Task: estimate the MS-B86bl result for HfSnS4 (space group Pnc2) (remark: doubtful: the gap is so narrow that the bands may be inverted).
Answer: hole effective mass (harmonic mean over directions) 0.366 m0

Task: estimate the r2SCAN+rVV10 result for C₁₄H₁₂N₄ (space group P-1).
Answer: average Bader charge of C 0.26 e, average Bader charge of H 0.14 e and average Bader charge of N -1.33 e

Q: What does r2SCAN meta-GGA give for Mg on CdSe(0001)?
A: The interfacial energy is -1.15 J m-2.

Task: estimate the r2SCAN with the coupling to phonons result for Pm3CO2 (space group C2/c).
Answer: r2SCAN Sommerfeld coefficient 3.99 mJ/(mol K²)